Fe2 O6 Sn1 Tl1 (P1, #1) | DFT-HSE06 | calculated band gap 0.24 eV
zircon-type scandium arsenate | DD-r2SCANH with spin-orbit coupling | calculated band gap 7.29 eV
Hg1 Mg2 Se8 Zn5 (P3m1, #156) | GLLB-SC | calculated band gap 1.43 eV
Ag3 Hg2 In3 Te8 (P-4, #81) | r2SCAN+rVV10 | calculated band gap 0.27 eV
C11H20AuClN2 (C2/c) | r2SCAN+rVV10 | calculated band gap 4.39 eV
Ca3 N2 Sn2 (P2<sub>1</sub>/m, #11) | DFT-HSE06 | calculated band gap 0.00 eV
InGaO<sub>3</sub> II, +1.5% shear strain between [1-100] and [0001] | PBEsol+D3(BJ) | calculated band gap 1.53 eV [expt.: unstrained InGaO3 (β-Ga2O3 type, C2/m): band gap = 3.3 eV (approximate)]
Cl2 O2 Pb2 Zn1 (C2/m, #12) | DFT-HSE06 | calculated band gap 3.53 eV
Na4 O5 Se1 (P-1, #2) | DFT-r2SCAN | calculated band gap 2.11 eV
sodium metaborate (R-3c, #167) | DFT-HSE06 | calculated band gap 6.04 eV
Cs5 Ga3 Se7 (C2/m, #12) | DFT-HSE06 | calculated band gap 3.25 eV
Ga2 S1 Sb2 Se4 Te1 (Cm, #8) | r2SCAN+D3(BJ) | calculated band gap 0.26 eV